With DFT-HSE06, we obtain for C7H14MnO12 in P-1 a calculated energy gap of 3.10 eV. Calculations on Ca₆N₂Te₃ in I4/mmm with r²SCAN+rVV10 shifted to the HSE06 gap yield a static refractive index n(0) of 2.39, an electronic contribution to the dielectric constant of 5.73, a RI at 589 nm of 2.65, a double refraction at long wavelengths of 0.084, a 589 nm birefringence of 0.234 and an absorption threshold for vertical transitions at α = 1 μm⁻¹ of 2.17 eV. Calculations on Tl4SbBi3 in P-43m (on the lattice of In4SbBi3) with HSE12s yield a calculated energy gap of 0.00 eV. With DFT-r2SCAN, we obtain for the Sn_Ni defect in MgNi₂O₄ in Cmcm (1 in 12) a substitutional energy of -1.85 eV. With r²SCAN+rVV10, we obtain for amorphous Hf₂₆.₅Ta₅.₈O₆₇.₆ (remark: a learned potential made the glass) a constant-volume specific heat (harmonic approximation, 100 K) of 0.116 J/g·K, a constant-volume specific heat (harmonic approximation, 150 K) of 0.171 J/g·K, a constant-volume specific heat (harmonic approximation, 200 K) of 0.215 J/g·K, a constant-volume specific heat (harmonic approximation, 250 K) of 0.249 J/g·K, a constant-volume specific heat (harmonic approximation, 300 K) of 0.273 J/g·K and a constant-volume specific heat (harmonic approximation, 400 K) of 0.305 J/g·K. Calculations on BaNi₂As₄ in I4/mmm with DFT-r2SCAN yield an electronic density of states at the Fermi level N(EF) of 0.39 per eV per atom. Calculations on BaMgInGa₂ in I-4m2 with DFT-r2SCAN yield an electronic density of states at the Fermi level N(EF) of 0.33 per eV per atom. With DFT-r2SCAN, we obtain for LuNi2B2C in I4/mmm (+1.5% uniaxial strain along [001]) an average Poisson strain of -0.376 %. Calculations on kyawthuite (BiSbO4) in C2/c with strained cells' levels (r²SCAN, without spin-orbit coupling) yield an electron deformation potential of 7.0 eV. With DFT-r2SCAN, we obtain for CoIr in Pmmn a shortest Co–Ir bond length of 2.51 Å. With r²SCAN+U, we obtain for Mg₂Ta₂VO₈ in C2/c a calculated energy gap of 1.73 eV. Calculations on SrPtSi in P213 with DFT-r2SCAN yield a net magnetic moment μ of 0.00 μB/atom. With r²SCAN+rVV10, we obtain for an Y₃TaO₇(100)/TiO₂(101) [I4₁/amd] stack a work per unit area to separate the interface into two free surfaces of 1.22 J m⁻², a minimum distance across the interface d_min of 1.77 Å and an interface dipole barrier of -1.56 eV. Calculations on wolframite-type zinc tungstate (temperature: 300, mass of: W, mass: 65.4) with Boltzmann equation in r²SCAN, with W's mass set to 65.4 yield a r2SCAN Boltzmann-transport lattice thermal conductivity κ_lat at 300 K, averaged over x, y and z, with the mass of one element artificially changed of 4.66 W m-1 K-1, a phonon thermal conductivity κph in the highest-κ direction at 300 K, from the Boltzmann equation with r2SCAN and a modified mass for one element of 6.80 W m-1 K-1, a smallest principal component of the lattice thermal conductivity tensor at 300 K from the Boltzmann transport equation with r²SCAN and a modified mass for one element of 2.84 W m-1 K-1, a κ_lat anisotropy ratio (max/min) at 300 K from the r2SCAN phonon BTE with mass substitution on a single element of 2.39, an isotopically pure average lattice thermal conductivity at 300 K (r2SCAN, BTE, one element's mass changed) of 4.70 W m-1 K-1 and an average frequency-normalised phonon broadening at 300 K from Boltzmann transport in r2SCAN with a modified mass for one element of 2.54 %. Calculations on Y₃SiN in Cmcm with DFT-r2SCAN yield a shear modulus of elasticity of 58.9 GPa, a modulus of elasticity in tension of 147 GPa, a Poisson ratio of 0.24, a D_calc of 4.91 g/cm^3, a bulk modulus B of 95.0 GPa and a universal anisotropy of 0.28. With r²SCAN+rVV10, we obtain for AgBi(IO₃)₄ in Cc a mean atoms-in-molecules (AIM) basin volume for Ag of 18.1 Å3, a mean atoms-in-molecules (AIM) basin volume for Bi of 16.6 Å3, a mean atoms-in-molecules (AIM) basin volume for I of 16.5 Å3 and a mean atoms-in-molecules (AIM) basin volume for O of 14.6 Å3.